Computed values

* Mg$_2$ZnAl (P6$_3$/mmc): MS-PBEl unit cell volume 156.7 Å³, number of formula units Z 2
* ZrSnSe$_2$Te$_2$ (Pm): BEEF-vdW unit cell volume (Z = 1) 195.3 Å³, volume per atom 32.55 Å³
* CsRbTe (P4/nmm): PET-OMAD-S (machine-learned potential) unit cell volume (6 atoms) 318.8 Å³
* Cd$_4$TeS$_3$ (R3m): r2SCAN+rVV10 unit cell volume (hexagonal axes) 653.0 Å³, number of formula units Z 3